Computed values

formula & space group & case & method & remark & result \\
\hline
YIn2AlS6 & #15 & - & r²SCAN+rVV10 & - & isochoric specific heat at 298 K 0.416 J/(g K) \\
Sr2ZnBiN & P21/m & - & r²SCAN+rVV10 & - & calculated least direct gap 0.58 eV; calculated band gap with spin-orbit coupling 0.36 eV \\
tetragonal CuAl2(110)/tetragonal CaO2(001) & - & - & r²SCAN+rVV10 & - & shortest distance across 1.69 Å; interface dipole 0.64 eV \\
SrAgP & #194 & substitutional arsenic impurity at the phosphorus site, sublattice concentration 1/8 & r2SCAN & - & lattice constant a 4.424 Å; lattice constant c 8.326 Å; mean distance from the doped site to its 3 nearest neighbours 2.625 Å; change in volume per atom 0.880 % \\
ScAl3C3 & #194 & substitutional nitrogen impurity at the carbon site, 2d (1/3, 2/3, z) with z = 0.75 & HSE06 & further charges may be stable & transition level above valence band (+1/0) 0.74 eV; transition level below conduction band (+1/0) 0.00 eV \\
(112) TmPtGa5 surface & #123 & - & r2SCAN & - & work function 4.38 eV \\
Sc2SbBi & #166 & neutral vacancy on the scandium sublattice, 28-atom cell, chemical potentials of the pure elements & WC & doubtful: it includes the strain energy of another functional's geometry & formation energy 3.39 eV \\
MoMn2B4 & Immm & (011) surface, ending in Mn over B and, on the other side, ending in Mo over Mn & r2SCAN & - & mean surface energy 2.88 J/m²; mean tensile surface stress averaged over directions 0.7 N/m \\
ZrAgGa2 & P4/mmm & - & r2SCAN & metallic, and in good metals electrons carry most of the heat & electronic thermal conductivity by Wiedemann Franz at 300 K 46 W/(m K); bulk over shear modulus 2.03; longitudinal sound speed 4.83 km/s; transverse sound speed 2.63 km/s; mean sound speed 2.94 km/s; Debye temperature 337 K; minimum lattice thermal conductivity 0.83 W/(m K) \\
Ta3C2N & #166 & spin-orbit: if heavy & the Boltzmann equation for a metal (r²SCAN, scaled by Ziman's formula, with PBEsol's spin-orbit correction) & - & phonon-limited resistivity at 77 K by Ziman's formula in r2SCAN, with any correction for spin-orbit coupling 7.21 μΩ cm \\
Lu4Zr3O12 & P1 & electrons & HSE06 with spin–orbit coupling & - & Seebeck coefficient at 600 K (doping 1e+18 per cm³) -757 μV/K; Seebeck coefficient at 600 K (doping 1e+19 per cm³) -558 μV/K; Seebeck coefficient at 600 K (doping 1e+20 per cm³) -361 μV/K; Seebeck coefficient at 600 K (doping 1e+21 per cm³) -167 μV/K \\
CdAt2 & #166 & - & r²SCAN+rVV10 & - & formation energy -0.78 eV per atom \\
Al4CO4 & #36 & substitutional fluorine impurity at the oxygen site, Wyck. 4a, frac. coords. 0 0.44 0.7, most defect-favoring growth limit & r²SCAN with HSE06 band edges & - & formation energy with Fermi level in mid gap 0.22 eV \\
La2Pd3CuSi4 & P-4m2 & - & r2SCAN & - & states at the Fermi level per eV per atom of its element (La 5d) 0.59; states at the Fermi level per eV per atom of its element (La 4f) 0.081; states at the Fermi level per eV per atom of its element (Pd 4d) 0.18; states at the Fermi level per eV per atom of its element (Cu 3d) 0.13; states at the Fermi level per eV per atom of its element (Si 3p) 0.36 \\
Pu2O3 & Ia-3 & - & r²SCAN+U & - & field gradient Vzz (O) -0.75 ×10²¹ V/m²; field gradient's asymmetry (O) 0.52; quadrupole coupling size (O) 0.464 MHz; highest NQR line (O) 0.133 MHz \\
Zr2Ni2Sn & #136 & - & r2SCAN & - & states at Fermi level with spin-orbit coupling 0.54 per eV per atom \\